PBE0-1/3 gives Se substituting for Te in CsAlTe2 [C2/c] (1 in 24) a calculated maximum gap around the Fermi energy of 4.079 eV and a calculated ε(lowest unoccupied) − ε(highest occupied) of 4.079 eV.
DFT-r2SCAN predicts that a Si dopant on an Al site in tetragonal indium gallium aluminum arsenide In3Ga2Al2As7 [I-4m2] (1 in 4) has a calculated maximum gap around the Fermi energy of 0.525 eV and a calculated ε(lowest unoccupied) − ε(highest occupied) of 0.000 eV.
vdW-DF-cx predicts that a Ba dopant on a Rb site in trigonal rubidium lithium chromium bromide Rb2LiCrBr6 [P-3m1] (1 in 6) has a calculated maximum gap around the Fermi energy of 1.243 eV and a calculated ε(lowest unoccupied) − ε(highest occupied) of 0.000 eV.
DFT-r2SCAN gives a Sn dopant on a Ga site in orthorhombic nickel gallium aluminum oxide NiGaAlO4 [Imma] (1 in 4) (remark: not the ground state; doubtful: the moment doesn't fit the electron count, so bands are partly filled on this k-mesh) a calculated maximum gap around the Fermi energy of 0.905 eV and a calculated ε(lowest unoccupied) − ε(highest occupied) of 0.000 eV.